Computed values

delafossite cuprous ferrite (R-3m, no. 166)
functional: revPBE+D3
unit cell volume (hexagonal axes, Z = 3): 136.3 Å³
volume per atom: 11.36 Å³

Na2Sr3LaCuZn4Si5 (P63mc)
functional: r2SCAN+rVV10
unit cell volume (Z = 2): 714.6 Å³
volume per atom: 22.33 Å³

Na2BaO2 (P-3m1)
functional: r2SCAN+rVV10
unit cell volume (Z = 1): 83.05 Å³
volume per atom: 16.61 Å³

B1 O4 V1 (R-3, no. 148)
functional: DFT-r2SCAN
unit cell volume (hexagonal axes): 2132 Å³
number of formula units Z: 18
volume per atom: 19.74 Å³

Bi1 La3 O3 (C2/m, no. 12)
functional: GAM
unit cell volume: 661.1 Å³
number of formula units Z: 4

rock-salt gallium telluride (Fm-3m, no. 225)
functional: DFT (LDA)
unit cell volume: 195.2 Å³
number of formula units Z: 4

C1 N1 Nb1 Ta1 (Pmm2, no. 25)
functional: DFT-r2SCAN
unit cell volume (Z = 1): 44.58 Å³
volume per atom: 11.14 Å³

As4 Mo1 Ta4 (I4/m, no. 87)
functional: DFT-r2SCAN
unit cell volume (Z = 2): 328.3 Å³

Ag2 Cu1 In4 (C2/m, no. 12)
functional: DFT-PBEsol
unit cell volume (Z = 2): 288.2 Å³

Cd3 Na2 Pb1 (P63/mmc, no. 194)
functional: DFT-r2SCAN
unit cell volume: 313.1 Å³
number of formula units Z: 2
volume per atom: 26.09 Å³

HfTaB4 (Immm)
functional: PET-OMat-S (machine-learned potential)
unit cell volume (12 atoms): 114.5 Å³

Mg1 Rb2 S4 Si1 (I-42m, no. 121)
functional: DFT-r2SCAN
unit cell volume: 408.7 Å³
number of atoms in the cell: 16